monoclinic Ag-Zn-Ga compound AgZn₂Ga₈ (space group C2/m) was studied in r2SCAN, where its density of electronic states at ε_F equals 0.27 per eV per atom.

Within r2SCAN+rVV10, tetragonal potassium gold bromide (K₂AuBr₇) (space group I4/mmm) is found to have a hull distance of 72 meV/atom, an E_coh of 2.45 eV atom⁻¹, a mass density of 4.00 g/cm3 and a ΔH_f (incl. SOC) of -0.844 eV atom⁻¹.

rhombohedral barium copper oxide (Ba₄CuO₄) (space group R-3m) was studied in r2SCAN (remark: the magnetic order is undecided), where its maximum on-site magnetic moment equals 0.04 μ_B, its saturation magnetization equals 0.05 T and its spin polarization ratio at the Fermi energy (absolute value) equals 74 %.

Within r2SCAN + SOC, triclinic AgScCr₂O₈·2H₂O (space group P-1) (remark: The undoped crystal's own electrons and holes change the coefficient by 10 μV/K or more up to 10¹⁸ per cm³ at 900 K, and the second set's often at heavier doping and lower temperature too. Those values hang on the gap, and on giving electrons and holes the same relaxation time. r2SCAN usually makes a gap too narrow. HSE06 gives these bands a gap of 2.81 eV; The holes are so heavy that they may hop rather than move in bands, which the calculation assumes) is found to have an intrinsic thermopower at 900 K of -760 uV/K.

Within r2SCAN+rVV10, monoclinic ordered Ta₀.₅Nb₀.₅Se₂ (space group C2/m) is found to have a R at λ = 450 nm of 22 %, a R at λ = 550 nm of 32 %, a R at λ = 633 nm of 44 % and a R at λ = 650 nm of 46 %.

Ta4OsFe3 (space group P4/mmm) was studied in PBEsol+DMFT, where its largest long-lived d-shell local moment in the paramagnetic state equals 1.289 μ_B, its largest instantaneous d-shell moment m_inst equals 2.026 μ_B and its m*/m_band equals 2.919.

trigonal tungsten sulfoselenide (space group P-3m1) was studied in r2SCAN + SOC (remark: The undoped crystal's own electrons and holes change the coefficient by 10 μV/K or more up to 10¹⁸ per cm³ at 600 K and up to 10¹⁹ at 900 K, and the second set's often at heavier doping and lower temperature too. Those values hang on the gap, and on giving electrons and holes the same relaxation time. r2SCAN usually makes a gap too narrow. HSE06 gives these bands a gap of 0.96 eV), where its Seebeck tensor component S_aa at 600 K without doping equals -179 uV/K and its Seebeck tensor component S_aa at 900 K without doping equals -146 uV/K.

Within SevenNet-0 (machine-learned potential), trigonal Hg₅ZnSe₂Te₄ (space group P3m1) is found to have a C44 of 7.95 GPa, a highest Gamma-point phonon wavenumber of the calculated cell of 184.2 1/cm, a VRH Poisson's ratio of 0.388, a longitudinal sound speed in the polycrystalline material of 2.586 km s⁻¹, a polycrystalline shear wave velocity of 1.105 km s⁻¹ and a Debye temperature derived from elastic moduli of 115.2 K.